1. lacunar spinel GaV4Se8 (space group F-43m): PBE0 magnetic moment 7.00 μB per formula unit
2. δ-WN (space group P-6m2): r2SCAN magnetic moment 0.00 μB per formula unit
3. triclinic Ti4Nb3Mo2 (space group P-1): PBEsol magnetic moment 0.00 μB per formula unit
4. triclinic MnZnF4 (space group P-1): SOGGA11 (remark: not the ground state) magnetic moment 5.00 μB per formula unit
5. Zr9CoNi6In14 (space group Fm-3m): PBE magnetic moment 0.09 μB per formula unit
6. trigonal Re4STe7 (space group P3m1): HSE06 (remark: doubtful; another spin order may be lower) magnetic moment 2.95 μB per formula unit
7. orthorhombic MnZnB (space group Cmmm): r2SCAN (remark: another spin order may be lower) magnetic moment 1.28 μB per formula unit
8. orthorhombic Co7Cu (space group Imm2): r2SCAN (remark: another spin order may be lower) magnetic moment 12.52 μB per formula unit